Calculated properties

According to DFT (PBE), Ba2TaSnO6 in P4/mmm (+4.5% biaxial strain in the (001) plane, other dimensions held) (remark: doubtful) has a density of states within about 0.4 eV of the Fermi energy of 0.162 states/eV per atom.
At the rSCAN level, Pd2GeSi in Pmc21 shows a density of states within about 0.4 eV of the Fermi energy of 0.256 states/eV per atom.
At the DFT (PBE) level, CoAgCuPd in P3m1 shows a density of states within about 0.4 eV of the Fermi energy of 0.778 states/eV per atom, a spin polarization ratio near the Fermi energy of -59.81 % and a largest local spin magnetic moment μ_spin of 1.857 μB.
According to r2SCAN meta-GGA, neutral v_{Ni} in L10 NiFe in P4/mmm, no. 123 (32-atom supercell) has a density of states within about 0.4 eV of the Fermi energy of 0.634 states/eV per atom, a spin polarization ratio near the Fermi energy of -59.21 %, a net spin magnetic moment per cell of 56.49 μB and a largest local spin magnetic moment μ_spin of 2.993 μB.